{"compound": "Sr2CaO2ClBr", "space_group": "I4mm, no. 107", "method": "MACE-MPA-0 (machine-learned potential)", "unit cell volume (14 atoms) [Å³]": 304.9}
{"compound": "C8H26B2N4", "space_group": "P-1, no. 2", "method": "r2SCAN+D3(BJ)", "conventional cell volume [Å³]": 294.0, "number of atoms in the cell": 40}
{"compound": "gamma-Ni", "method": "GGA-PBEsol", "unit cell volume [Å³]": 41.69, "number of atoms in the cell": 4}
{"compound": "Ag2HgPbS2Te2", "space_group": "Fmm2, no. 42", "method": "HSE06", "unit cell volume [Å³]": 958.4, "number of atoms in the cell": 32}
{"compound": "FeSeF7", "space_group": "R3m, no. 160", "method": "r2SCAN+U+rVV10", "unit-cell volume (hexagonal axes) [Å³]": 1460, "number of atoms in the cell": 81}
{"compound": "Li2AlGaTe4", "space_group": "Pc, no. 7", "method": "PET-OMat-S (machine-learned potential)", "unit cell volume [Å³]": 491.1, "number of atoms in the cell": 16, "volume per atom [Å³]": 30.70}
{"compound": "Mg3WO6", "space_group": "Ia-3, no. 206", "method": "HSE06", "unit cell volume [Å³]": 859.2, "number of atoms in the cell": 80}
{"compound": "TaAl3", "space_group": "Cmmm, no. 65", "method": "optB88-vdW", "volume of the unit cell [Å³]": 132.1, "number of atoms in the cell": 8}
{"compound": "CoNiSi4", "space_group": "P4/mmm, no. 123", "method": "RPBE", "cell volume (6 atoms) [Å³]": 79.13}
{"compound": "BaZn4GeSi2", "space_group": "P4/mmm, no. 123", "method": "HSE06", "volume of the unit cell (8 atoms) [Å³]": 157.4}
{"compound": "K3FeS3", "space_group": "P21/c, no. 14", "method": "r2SCAN+rVV10", "unit cell volume (28 atoms) [Å³]": 747.3}
{"compound": "cubic perovskite SrFeO3", "method": "HSE06", "volume of the conventional unit cell (5 atoms) [Å³]": 56.41}
{"compound": "In2NAs", "space_group": "P-4m2, no. 115", "method": "TPSS", "unit cell volume (Z = 1) [Å³]": 87.17}
{"compound": "InF3", "space_group": "R-3c, no. 167", "method": "revPBE", "unit cell volume (hexagonal axes, 24 atoms) [Å³]": 387.1}
{"compound": "CS2", "space_group": "P42/mnm, no. 136", "method": "HSE06+D3", "unit cell volume [Å³]": 186.2, "number of formula units Z": 2}
{"compound": "InBSb2", "space_group": "R3, no. 146", "method": "LDA", "cell volume V (hexagonal axes, 36 atoms) [Å³]": 866.9}